DFT results

With DFT (PBEsol), we obtain for tetragonal Rb$_2$MoOCl$_5$ in I4mm ((110) plane strained biaxially by +1%) (remark: doubtful) a hole eff. mass (directional harmonic avg.) of 2.143 m₀.
Calculations on wurtzite ZnO in P6$_3$mc with r2SCAN meta-GGA yield a hole eff. mass (directional harmonic avg.) of 0.566 m₀. Experimentally, it has a hole mass of 0.59 m_e (wurtzite).
Calculations on tetragonal Y$_2$SnMoO$_8$ in I-4 with DFT (PBEsol) (remark: doubtful) yield a hole eff. mass (directional harmonic avg.) of 2.504 m₀.
Calculations on tetragonal LiCuInGaTe$_4$ in I-4 with r2SCAN meta-GGA yield a hole eff. mass (directional harmonic avg.) of 0.344 m₀, a highest zone-center phonon frequency of the computed cell of 359.5 cm-1 and an E$_{mix}$ (ref. Cu$_2$InGaTe$_4$ and Li$_2$InGaTe$_4$, both I-4) of 10.79 meV/atom.
With HSE06 hybrid DFT, we obtain for tetragonal Li$_2$HgSiSe$_4$ in I-42m a hole eff. mass (directional harmonic avg.) of 1.550 m₀.
Calculations on Rb2HfCl2Br4 in C2/m with r2SCAN meta-GGA (remark: doubtful) yield a hole eff. mass (directional harmonic avg.) of 1.308 m₀.
With DFT (PBEsol), we obtain for Ba2SrZr2TiO9 in P-3m1 (on the lattice of Ba2SrZr2PbO9) (remark: doubtful) a hole eff. mass (directional harmonic avg.) of 1.271 m₀.
With DFT (PBEsol), we obtain for defect chalcopyrite HgGa$_2$Se$_4$ (under uniaxial strain of +3% in the [001] direction, other dimensions fixed) a hole eff. mass (directional harmonic avg.) of 0.220 m₀, an E$_{strained}$ − E$_{unstrained}$ of 3.468 meV/atom and a uniaxial stress σ (positive in tension) of 1.574 GPa.
With DFT (PBEsol), we obtain for monoclinic MgGeSbAsO$_8$ in Cm (remark: doubtful) a hole eff. mass (directional harmonic avg.) of 1.552 m₀.
With HISS, we obtain for monoclinic ScCuSSe in C2/m a hole eff. mass (directional harmonic avg.) of 0.369 m₀.
Calculations on monoclinic Na$_6$H$_4$IBr in C2/m with r2SCAN meta-GGA yield a hole eff. mass (directional harmonic avg.) of 0.714 m₀.
With DFT (PBEsol), we obtain for LaInS2 in R-3m (+3% biaxial strain in the (0001) plane) a hole eff. mass (directional harmonic avg.) of 0.342 m₀, an E$_{strained}$ − E$_{unstrained}$ of 9.627 meV/atom and an average in-plane stress (σ$_{xx}$ + σ$_{yy}$)/2 (tensile > 0) of 1.919 GPa.
Calculations on tetragonal Ba$_2$Lu$_2$O$_5$ in P4/mmm with DFT (PBEsol) yield a hole eff. mass (directional harmonic avg.) of 1.533 m₀, a Hill shear modulus of 25.57 GPa, a Young's modulus (Voigt–Reuss–Hill average) of 70.94 GPa, an elastic tensor component C$_{11}$ of 150.9 GPa and an elastic tensor component C$_{12}$ of 146.9 GPa.
Calculations on cubic Ba$_2$TiPtO$_6$ in Fm-3m with r2SCAN meta-GGA (remark: doubtful) yield a hole eff. mass (directional harmonic avg.) of 2.033 m₀.
With DFT (PBEsol), we obtain for cubic KLuRuH$_6$ in F-43m (remark: doubtful) a hole eff. mass (directional harmonic avg.) of 6.577 m₀.
Calculations on rhombohedral K$_2$CdSnI$_6$ in R3 ((0001) plane strained biaxially by +2%) with DFT (PBEsol) yield a hole eff. mass (directional harmonic avg.) of 0.686 m₀, an E$_{strained}$ − E$_{unstrained}$ of 2.405 meV/atom and an average in-plane stress (σ$_{xx}$ + σ$_{yy}$)/2 (tensile > 0) of 0.486 GPa.
With r2SCAN meta-GGA, we obtain for tetragonal LaSb$_2$O$_4$I in P4/mmm a hole eff. mass (directional harmonic avg.) of 0.595 m₀.
Calculations on monoclinic Rb$_2$LaBiSe$_4$ in P2/m (under 1 GPa) with r2SCAN meta-GGA yield a hole eff. mass (directional harmonic avg.) of 0.659 m₀, a Hill shear modulus of 21.35 GPa, a Young's modulus (Voigt–Reuss–Hill average) of 54.31 GPa, a ν$_H$ of 0.272 and a v$_L$ (polycrystal) of 3.572 km/s.
Calculations on Ag2AsOF5 in Imm2 with PBEsol+D3 (remark: doubtful) yield a hole eff. mass (directional harmonic avg.) of 8.603 m₀.
Calculations on triclinic ZnCd$_3$SSe$_2$Te in P1 with DFT (PBEsol) yield a hole eff. mass (directional harmonic avg.) of 0.183 m₀, a Hill shear modulus of 17.90 GPa, a Young's modulus (Voigt–Reuss–Hill average) of 48.32 GPa, a highest zone-center phonon frequency of the computed cell of 279.1 cm-1, an E$_{mix}$ (ref. Zn$_4$SSe$_2$Te and Cd$_4$SSe$_2$Te, both I-4) of 3.570 meV/atom and a ν$_H$ of 0.350.
Calculations on trigonal Na$_2$TiCl$_6$ in P-3m1 with r²SCAN+SOC yield a hole eff. mass (directional harmonic avg.) of 1.710 m₀.
With r²SCAN+D3(BJ)-ATM+SOC, we obtain for trigonal MgCd$_3$Hg$_2$S$_6$ in P3m1 a hole eff. mass (directional harmonic avg.) of 0.436 m₀.
Calculations on monoclinic MgSn$_2$Se$_3$ in C2/c with r2SCAN meta-GGA yield a hole eff. mass (directional harmonic avg.) of 0.186 m₀ and a relative energy vs. Immm ordering of 2.114 meV/atom.
With DFT (PBEsol), we obtain for orthorhombic Ba$_4$AgAuO$_6$ in Cmcm (under 10 GPa) a hole eff. mass (directional harmonic avg.) of 0.625 m₀.